Simulation summary

According to PBEsol, CoCu4Al7 [Cmm2] (at 8 GPa) has an average DOS within approximately ±0.4 eV of the Fermi level of 0.387 states/eV per atom.
According to r2SCAN+U, lanthanum molybdenum oxide (LaMoO₄) [C2/c, #15] has a square root of the per-axis mean-square displacement (MSD) of La at 298 K of 0.072 Å, a square root of the per-axis mean-square displacement (MSD) of Mo at 298 K of 0.066 Å and a square root of the per-axis mean-square displacement (MSD) of O at 298 K of 0.089 Å.
At the r2SCAN level, ZrAgB [Cmcm] shows a number of electrons in occupied 4d states per Zr atom of 3.0, a normalized first moment of the occupied Zr 4d projected density of states about EF of -2.57 eV, a number of electrons in occupied 4d states per Ag atom of 9.7, a normalized first moment of the occupied Ag 4d projected density of states about EF of -5.33 eV, a number of electrons in occupied 2p states per B atom of 2.6 and a normalized first moment of the occupied B 2p projected density of states about EF of -3.73 eV.
At the PET-OMat-S (machine-learned potential) level, intermetallic Mg₃Pt₂Cu [Cmmm, #65] shows a lowest zone-center optical phonon frequency (negative if imaginary) of 64.66 1/cm.